Formula, Symmetry, System, Theory, Remark, Result
ScPd5Se, "P4/mmm, no. 123", -, r2SCAN meta-GGA, -, average Bader charge of Sc 1.69 e; average Bader charge of Pd -0.30 e; average Bader charge of Se -0.21 e
Cd2AuGaTe4, I-42m, temperature: 300, "Boltzmann equation in PET-MAD, on a structure that the potential relaxed and DFT didn't", -, MLIP-BTE average phonon linewidth normalized by frequency at 300 K 22.04 %
Sc5Ag4Zn, "P4/mmm, no. 123", "(1 1 0) face, Sc5Ag4Zn termination above Sc5Ag4Zn", r2SCAN meta-GGA, -, direction-averaged surface stress (tensile positive) 1.1 N/m
In3Ga2As5, "Imm2, no. 44", -, mBJ, -, orientationally averaged effective hole mass (harmonic average) 0.138 m_0
YCrB4, "Cmmm, no. 65", -, PET-OMat-S (machine-learned potential), -, ΔHf -0.66 eV/atom
GaAl2B2As5, R3m, -, DFT-LDA, -, average volume per atom 18.7 Å³/atom
CaSnO3(10-14) [R-3] covered by Ru2Si(001) [Pnma], -, -, r2SCAN+rVV10, this method failed a lab check: work of separation, interfacial work of separation 1.99 J/m^2
MnCo2Al4, "R-3m, no. 166", -, MACE-MPA-0 (machine-learned potential), not the ground state, average volume per atom 13.4 Å³/atom